First-principles data

[r2SCAN meta-GGA] Sr₂Rh₃ [#64]: Re(ε) at 633 nm = 0.92, ε2 at 633 nm = 16
[r2SCAN meta-GGA] ZrCuSi [Pnma]: Re(ε) at 633 nm = 6.9, ε2 at 633 nm = 19
[r2SCAN meta-GGA] Sc₄Pd₂CuAg [#166]: Re(ε) at 633 nm = -4.0, ε2 at 633 nm = 5.8
[r2SCAN meta-GGA] PtCu5Au4 [P4/mmm]: Re(ε) at 633 nm = -9.4, ε2 at 633 nm = 12